Calculated properties

According to r2SCAN meta-GGA, tetragonal intermetallic Ti$_8$FeAg$_3$ [P4/mmm, #123] has an ε″ (interband, 0.5 eV) of 44, an ε″ (interband, 0.75 eV) of 38, an ε″ (interband, 1 eV) of 33, an ε″ (interband, 1.25 eV) of 33, an ε″ (interband, 1.5 eV) of 34 and an ε″ (interband, 2 eV) of 30.
According to r2SCAN meta-GGA, tetragonal ordered LiAgAuIn$_{0.5}$Al$_{0.5}$ [P$\bar{4}$m2, #115] has an ε″ (interband, 0.5 eV) of 57, an ε″ (interband, 0.75 eV) of 53, an ε″ (interband, 1 eV) of 24, an ε″ (interband, 1.25 eV) of 11, an ε″ (interband, 1.5 eV) of 6.3 and an ε″ (interband, 2 eV) of 5.4.
According to r2SCAN meta-GGA, KTiS2 [R3m] has an ε″ (interband, 3 eV) of 3.1 and an ε″ (interband, 5 eV) of 7.6.
According to r²SCAN+rVV10, orthorhombic yttrium indium telluride Y$_4$InTe$_3$ [Cmmm, #65] has an ε″ (interband, 3 eV) of 6.4 and an ε″ (interband, 5 eV) of 7.8.
At the r2SCAN meta-GGA level, CaLaIn [P63/mmc] shows an ε″ (interband, 3 eV) of 8.3 and an ε″ (interband, 5 eV) of 4.6.
At the r2SCAN meta-GGA level, hexagonal intermetallic YPdSn [P$\bar{6}$2m, #189] shows an ε″ (interband, 0.5 eV) of 37, an ε″ (interband, 0.75 eV) of 26, an ε″ (interband, 1 eV) of 20, an ε″ (interband, 1.25 eV) of 14, an ε″ (interband, 1.5 eV) of 13 and an ε″ (interband, 2 eV) of 13.
At the r2SCAN meta-GGA level, monoclinic intermetallic La$_3$Al$_2$Sn$_4$ [C2/m, #12] shows an ε″ (interband, 3 eV) of 17 and an ε″ (interband, 5 eV) of 7.9.
At the r2SCAN meta-GGA level, hexagonal protactinium copper germanide PaCuGe [P$\bar{6}$m2, #187] shows an ε″ (interband, 3 eV) of 10 and an ε″ (interband, 5 eV) of 13.
According to r2SCAN meta-GGA, Ca2Ga [Pnma] has an ε″ (interband, 3 eV) of 5.4 and an ε″ (interband, 5 eV) of 3.3.
According to r²SCAN+rVV10, monoclinic TaS3 [P21/m] has an ε″ (interband, 3 eV) of 7.1 and an ε″ (interband, 5 eV) of 11.
At the r2SCAN meta-GGA level, orthorhombic calcium rhodium boride Ca$_3$Rh$_8$B$_6$ [Fmmm, #69] shows an ε″ (interband, 0.5 eV) of 31, an ε″ (interband, 0.75 eV) of 24, an ε″ (interband, 1 eV) of 25, an ε″ (interband, 1.25 eV) of 25, an ε″ (interband, 1.5 eV) of 24 and an ε″ (interband, 2 eV) of 16.
At the r2SCAN meta-GGA level, cubic zinc zirconium selenide ZnZr$_2$Se$_4$ [Fd$\bar{3}$m, #227] shows an ε″ (interband, 0.5 eV) of 25, an ε″ (interband, 0.75 eV) of 12, an ε″ (interband, 1 eV) of 5.8, an ε″ (interband, 1.25 eV) of 2.1, an ε″ (interband, 1.5 eV) of 1.1 and an ε″ (interband, 2 eV) of 0.45.
According to r2SCAN meta-GGA, orthorhombic intermetallic BaPdIn [Pbcm, #57] has an ε″ (interband, 3 eV) of 9.3 and an ε″ (interband, 5 eV) of 3.8.
According to r2SCAN meta-GGA, monoclinic intermetallic AuZn$_2$Sn [Cm, #8] has an ε″ (interband, 0.5 eV) of 53, an ε″ (interband, 0.75 eV) of 65, an ε″ (interband, 1 eV) of 51, an ε″ (interband, 1.25 eV) of 44, an ε″ (interband, 1.5 eV) of 31 and an ε″ (interband, 2 eV) of 23.
According to r2SCAN meta-GGA, trigonal intermetallic PdPtAg [P3m1, #156] has an ε″ (interband, 0.5 eV) of 61, an ε″ (interband, 0.75 eV) of 53, an ε″ (interband, 1 eV) of 41, an ε″ (interband, 1.25 eV) of 30, an ε″ (interband, 1.5 eV) of 24 and an ε″ (interband, 2 eV) of 15.
According to r2SCAN meta-GGA, Ti3BBi [Cmcm] has an ε″ (interband, 3 eV) of 14 and an ε″ (interband, 5 eV) of 11.
According to r2SCAN meta-GGA, tetragonal intermetallic Pt$_5$Cu$_4$Zn [P4/mmm, #123] has an ε″ (interband, 0.5 eV) of 57, an ε″ (interband, 0.75 eV) of 36, an ε″ (interband, 1 eV) of 29, an ε″ (interband, 1.25 eV) of 26, an ε″ (interband, 1.5 eV) of 21 and an ε″ (interband, 2 eV) of 14.
At the r2SCAN meta-GGA level, tetragonal intermetallic Y$_2$ScIr$_4$Ga$_3$ [P$\bar{4}$m2, #115] shows an ε″ (interband, 0.5 eV) of 56, an ε″ (interband, 0.75 eV) of 30, an ε″ (interband, 1 eV) of 21, an ε″ (interband, 1.25 eV) of 20, an ε″ (interband, 1.5 eV) of 20 and an ε″ (interband, 2 eV) of 19.
According to r2SCAN meta-GGA, Hf3Pd2AuAl3 [P-62m] has an ε″ (interband, 3 eV) of 13 and an ε″ (interband, 5 eV) of 11.
At the r2SCAN meta-GGA level, Heusler LiAg$_2$In shows an ε″ (interband, 3 eV) of 14 and an ε″ (interband, 5 eV) of 4.4.
At the r2SCAN meta-GGA level, tetragonal intermetallic Sc$_4$OsCd$_3$ [P4/mmm, #123] shows an ε″ (interband, 3 eV) of 11 and an ε″ (interband, 5 eV) of 10.
At the r2SCAN meta-GGA level, monoclinic intermetallic Sc$_8$Ag$_2$Zn [C2/m, #12] shows an ε″ (interband, 3 eV) of 10 and an ε″ (interband, 5 eV) of 4.1.
At the r2SCAN meta-GGA level, orthorhombic intermetallic CaIrIn$_3$Ga [Pmma, #51] shows an ε″ (interband, 0.5 eV) of 21, an ε″ (interband, 0.75 eV) of 24, an ε″ (interband, 1 eV) of 20, an ε″ (interband, 1.25 eV) of 23, an ε″ (interband, 1.5 eV) of 34 and an ε″ (interband, 2 eV) of 33.
At the r2SCAN meta-GGA level, tetragonal intermetallic Y$_2$RhPt [P4/mmm, #123] shows an ε″ (interband, 0.5 eV) of 47, an ε″ (interband, 0.75 eV) of 26, an ε″ (interband, 1 eV) of 19, an ε″ (interband, 1.25 eV) of 16, an ε″ (interband, 1.5 eV) of 15 and an ε″ (interband, 2 eV) of 9.6.
At the r2SCAN meta-GGA level, tetragonal intermetallic CuIn$_5$ [P4/mmm, #123] shows an ε″ (interband, 0.5 eV) of 100, an ε″ (interband, 0.75 eV) of 79, an ε″ (interband, 1 eV) of 48, an ε″ (interband, 1.25 eV) of 37, an ε″ (interband, 1.5 eV) of 28 and an ε″ (interband, 2 eV) of 17.
At the r2SCAN meta-GGA level, TiNb5Sb2 [P-4m2] shows an ε″ (interband, 3 eV) of 21 and an ε″ (interband, 5 eV) of 9.0.
At the r2SCAN meta-GGA level, cubic tantalum gallium carbide Ta$_3$Ga$_2$C [P4$_1$32, #213] shows an ε″ (interband, 0.5 eV) of 81, an ε″ (interband, 0.75 eV) of 42, an ε″ (interband, 1 eV) of 27, an ε″ (interband, 1.25 eV) of 25, an ε″ (interband, 1.5 eV) of 31 and an ε″ (interband, 2 eV) of 30.
At the r2SCAN meta-GGA level, La4ZnIn3 [P4/mmm] shows an ε″ (interband, 3 eV) of 10 and an ε″ (interband, 5 eV) of 5.9.
According to r²SCAN+rVV10, Y4As2TeSe [P2/m] has an ε″ (interband, 0.5 eV) of 7.9, an ε″ (interband, 0.75 eV) of 2.7, an ε″ (interband, 1 eV) of 6.8, an ε″ (interband, 1.25 eV) of 4.8, an ε″ (interband, 1.5 eV) of 2.5 and an ε″ (interband, 2 eV) of 1.8.
According to r2SCAN meta-GGA, monoclinic intermetallic La$_4$CuIn [C2/c, #15] has an ε″ (interband, 3 eV) of 7.4 and an ε″ (interband, 5 eV) of 5.1.
At the r2SCAN meta-GGA level, tetragonal intermetallic Y$_4$AgGa$_3$ [P4/mmm, #123] shows an ε″ (interband, 3 eV) of 14 and an ε″ (interband, 5 eV) of 5.6.
According to r2SCAN meta-GGA, orthorhombic intermetallic LaSc$_3$ [Imm2, #44] has an ε″ (interband, 3 eV) of 9.5 and an ε″ (interband, 5 eV) of 4.4.